Computed values

La3CrWO6S3 (P63/m, no. 176); DFT (r2SCAN); magnetic transition temperature (MFA) 552 K; Weiss temperature -640 K; magnon bandwidth W 87 meV; highest magnon speed 36 km/s
PbNiF6 (R-3, no. 148); r²SCAN+U; magnetic transition temperature (MFA) 7.6 K; Weiss temperature -16 K
Ti2CrAl (P4/mmm); DFT (r2SCAN); magnetic transition temperature (MFA) 549 K; Weiss temperature 422 K; magnon bandwidth W 353 meV
LaMnInSe3 (P21/m, no. 11); DFT (r2SCAN); magnetic transition temperature (MFA) 536 K; Weiss temperature -820 K; highest magnon speed 14 km/s; lowest spin-wave speed c_min 5.4 km/s
Na2Tl3OsO6 (C2/m); DFT (r2SCAN); magnetic transition temperature (MFA) 243 K; Weiss temperature 243 K; magnon bandwidth W 235 meV
Li2CeNiO4 (I-4m2, no. 119); DFT (r2SCAN); magnetic transition temperature (MFA) 415 K; Weiss temperature -415 K
Sc6FeTe2 (P-62m, no. 189); DFT (r2SCAN); magnetic transition temperature (MFA) 495 K; Weiss temperature 495 K; magnon bandwidth W 217 meV
Mo2Si4O7(PO4)4 (P-1, no. 2); r²SCAN+U; magnetic transition temperature (MFA) 7.6 K; Weiss temperature -6.3 K
Sr3La3Zn2RuO12 (Cm, no. 8); DFT (r2SCAN); magnetic transition temperature (MFA) 32 K; Weiss temperature -36 K
Zr2Co3Cu (P63/mmc, no. 194); DFT (r2SCAN); magnetic transition temperature (MFA) 1090 K; Weiss temperature 1090 K; magnon bandwidth W 808 meV
Sr3AlTi2O9 (P-3m1, no. 164); DFT (r2SCAN); magnetic transition temperature (MFA) 67 K; Weiss temperature 67 K; magnon bandwidth W 628 meV